When NaSb(PO4)2 [C2/m] is calculated with r²SCAN+rVV10, the static relative permittivity is 8.